DFT results

Ba3BN3 (P4/mmm, no. 123) by r²SCAN shifted to the HSE06 gap → ordinary index no at 589 nm (E ⊥ c) 2.13, index of refraction along c at a wavelength of 589 nm 2.95
FeAl2(PO4)3 (P1) by r²SCAN+U shifted to the HSE06 gap → refractive index at 589 nm for light polarized at 51° to a 1.53, principal index of refraction at λ = 589 nm with vibration direction 44° from c 1.54, real part of the refractive index at 589 nm with the electric field 29° off the b axis 1.55
PbGa2I6 (R3, no. 146) by r²SCAN shifted to the HSE06 gap + SOC → ordinary index no at 589 nm (E ⊥ c) 2.57, index of refraction along c at a wavelength of 589 nm 2.58
C6H13N3O9S2 (P-1, no. 2) by r²SCAN+rVV10 shifted to the HSE06 gap → refractive index at 589 nm for light polarized at 23° to a 1.51, principal index of refraction at λ = 589 nm with vibration direction 16° from c 1.70, real part of the refractive index at 589 nm with the electric field 6° off the b axis 1.73
Ho4N2S3 (C2/m) by r²SCAN shifted to the HSE06 gap → principal index of refraction at λ = 589 nm with vibration direction 49° from c 2.50, refractive index at 589 nm for light polarized at 11° to a 2.55, refractive index along the b axis at 589 nm 2.56
K3Ca(CO3)(PO4) (P21/m, no. 11) by r²SCAN shifted to the HSE06 gap → refractive index along the b axis at 589 nm 1.52, 589 nm index of refraction with vibration direction approximately normal to (100) 1.58, principal index of refraction at λ = 589 nm with vibration direction 5° from c 1.59
RbMnSn2Cl8 (P-1, no. 2) by r²SCAN+U+rVV10 shifted to the HSE06 gap → refractive index at 589 nm for light polarized at 24° to a 1.96, principal index of refraction at λ = 589 nm with vibration direction 37° from c 2.02, real part of the refractive index at 589 nm with the electric field 26° off the b axis 2.30
C10H12Ag2N2O6S8 (P21/c, no. 14) by r²SCAN+rVV10 shifted to the HSE06 gap → refractive index along the b axis at 589 nm 1.90, principal index of refraction at λ = 589 nm with vibration direction 46° from c 2.11, refractive index at 589 nm for light polarized at 42° to a 2.25
Eu2PdH4 (Pnma) by r²SCAN shifted to the HSE06 gap → refractive index along the a axis at 589 nm 3.76, refractive index along the b axis at 589 nm 3.85, index of refraction along c at a wavelength of 589 nm 3.61
C15H16N2O3S (P-1) by r²SCAN+rVV10 shifted to the HSE06 gap → refractive index at 589 nm for light polarized at 29° to a 1.70, real part of the refractive index at 589 nm with the electric field 24° off the b axis 1.83, principal index of refraction at λ = 589 nm with vibration direction 34° from c 1.92
V2O5 (P1) by r²SCAN+rVV10 shifted to the HSE06 gap → refractive index at 589 nm for light polarized at 27° to a 2.02, real part of the refractive index at 589 nm with the electric field 25° off the b axis 2.37, principal index of refraction at λ = 589 nm with vibration direction 67° from c 2.53
C25H20N2O8 (P1, no. 1) by r²SCAN+rVV10 shifted to the HSE06 gap → refractive index at 589 nm for light polarized at 7° to a 1.59, real part of the refractive index at 589 nm with the electric field 31° off the b axis 1.91, principal index of refraction at λ = 589 nm with vibration direction 22° from c 2.01
RbBaPaO4 (I4mm, no. 107) by r²SCAN shifted to the HSE06 gap + SOC → ordinary index no at 589 nm (E ⊥ c) 1.85, index of refraction along c at a wavelength of 589 nm 1.92
NiMn(SeO4)2 (P-3m1, no. 164) by r²SCAN+U shifted to the HSE06 gap → ordinary index no at 589 nm (E ⊥ c) 1.86, index of refraction along c at a wavelength of 589 nm 1.84
C10H8CdN2O2S2 (P21/c, no. 14) by r²SCAN+rVV10 shifted to the HSE06 gap → refractive index along the b axis at 589 nm 1.88, refractive index at 589 nm for light polarized at 49° to a 2.11, principal index of refraction at λ = 589 nm with vibration direction 38° from c 2.31
C19H16F4O (P-1) by r²SCAN+rVV10 shifted to the HSE06 gap → refractive index at 589 nm for light polarized at 38° to a 1.51, principal index of refraction at λ = 589 nm with vibration direction 35° from c 1.78, real part of the refractive index at 589 nm with the electric field 42° off the b axis 2.33
KBiP2S6 (P21) by r²SCAN shifted to the HSE06 gap → refractive index at 589 nm for light polarized at 22° to a 2.59, refractive index along the b axis at 589 nm 2.61, principal index of refraction at λ = 589 nm with vibration direction 24° from c 2.68
C6H16Br4Cu2N2 (P21/c, no. 14) by r²SCAN+rVV10 shifted to the HSE06 gap → 589 nm index of refraction with vibration direction approximately normal to (100) 1.79, principal index of refraction at λ = 589 nm with vibration direction 9° from c 1.83, refractive index along the b axis at 589 nm 1.84
Rb2KGaBi2 (Ibam, no. 72) by r²SCAN+rVV10 shifted to the HSE06 gap → refractive index along the a axis at 589 nm 2.78, refractive index along the b axis at 589 nm 2.75, index of refraction along c at a wavelength of 589 nm 3.69
Cs4KNaSb2 (P-6m2) by r²SCAN+rVV10 shifted to the HSE06 gap → ordinary index no at 589 nm (E ⊥ c) 2.63, index of refraction along c at a wavelength of 589 nm 3.33
LiMnF5 (Pmmn, no. 59) by r²SCAN+U shifted to the HSE06 gap → refractive index along the a axis at 589 nm 1.66, refractive index along the b axis at 589 nm 1.66, index of refraction along c at a wavelength of 589 nm 1.56
Li4BiCuO6 (C2, no. 5) by r²SCAN shifted to the HSE06 gap → refractive index approximately perpendicular to (001) at a wavelength of 589 nm 2.23, refractive index at 589 nm for light polarized at 8° to a 2.33, refractive index along the b axis at 589 nm 2.34
CaMo2O4 (Pmmn, no. 59) by r²SCAN+U shifted to the HSE06 gap → refractive index along the a axis at 589 nm 2.42, refractive index along the b axis at 589 nm 2.19, index of refraction along c at a wavelength of 589 nm 2.43
C14H20O4 (P-1, no. 2) by r²SCAN+rVV10 shifted to the HSE06 gap → principal index of refraction at λ = 589 nm with vibration direction 46° from c 1.63, principal index of refraction at λ = 589 nm with vibration direction 44° from c 1.66, real part of the refractive index at 589 nm with the electric field 14° off the b axis 1.68
NaHoSe2 (R-3m, no. 166) by r²SCAN+rVV10 shifted to the HSE06 gap → ordinary index no at 589 nm (E ⊥ c) 2.55, index of refraction along c at a wavelength of 589 nm 2.38
ordered In0.25Ga0.75N (Cm, no. 8) by r²SCAN shifted to the HSE06 gap → principal index of refraction at λ = 589 nm with vibration direction 16° from c 2.48, refractive index along the b axis at 589 nm 2.50, refractive index at 589 nm for light polarized at 44° to a 2.52
C6H8Cu2I2N2 (P-1, no. 2) by r²SCAN+rVV10 shifted to the HSE06 gap → refractive index at 589 nm for light polarized at 24° to a 1.95, principal index of refraction at λ = 589 nm with vibration direction 50° from c 2.04, real part of the refractive index at 589 nm with the electric field 36° off the b axis 2.08
AcAg2BS4 (I222) by r²SCAN shifted to the HSE06 gap → refractive index along the a axis at 589 nm 2.82, refractive index along the b axis at 589 nm 2.83, index of refraction along c at a wavelength of 589 nm 2.66
C10H10CuN2O6P2 (P-1, no. 2) by r²SCAN+rVV10 shifted to the HSE06 gap → principal index of refraction at λ = 589 nm with vibration direction 35° from c 1.50, refractive index at 589 nm for light polarized at 34° to a 1.76, real part of the refractive index at 589 nm with the electric field 50° off the b axis 1.78
KGdCdTe3 (Cmcm) by r²SCAN+rVV10 shifted to the HSE06 gap → refractive index along the a axis at 589 nm 2.98, refractive index along the b axis at 589 nm 2.77, index of refraction along c at a wavelength of 589 nm 2.93
Ag2PO3F (C2/c) by r²SCAN shifted to the HSE06 gap → principal index of refraction at λ = 589 nm with vibration direction 16° from c 1.80, refractive index at 589 nm for light polarized at 11° to a 1.83, refractive index along the b axis at 589 nm 1.83
PuI2Br (Immm, no. 71) by r²SCAN+rVV10 shifted to the HSE06 gap → refractive index along the a axis at 589 nm 2.14, refractive index along the b axis at 589 nm 1.99, index of refraction along c at a wavelength of 589 nm 2.00